{"formula": "UNi2Si2 (uranium nickel silicide)", "sg": "I4/mmm", "xc": "r2SCAN meta-GGA", "Fermi-level DOS projected onto U 6d orbitals (per eV per U atom)": 0.37, "Fermi-level DOS projected onto U 5f orbitals (per eV per U atom)": 1.08, "Fermi-level DOS projected onto Ni 3d orbitals (per eV per Ni atom)": 0.43, "Fermi-level DOS projected onto Si 3p orbitals (per eV per Si atom)": 0.17}
{"formula": "LaCu2As2O4Se2", "sg": "C2/m", "xc": "r2SCAN meta-GGA", "Fermi-level DOS projected onto La 5d orbitals (per eV per La atom)": 0.004, "Fermi-level DOS projected onto La 4f orbitals (per eV per La atom)": 0.002, "Fermi-level DOS projected onto Cu 3d orbitals (per eV per Cu atom)": 0.50, "Fermi-level DOS projected onto As 4s orbitals (per eV per As atom)": 0.011, "Fermi-level DOS projected onto As 4p orbitals (per eV per As atom)": 0.026, "Fermi-level DOS projected onto O 2p orbitals (per eV per O atom)": 0.015}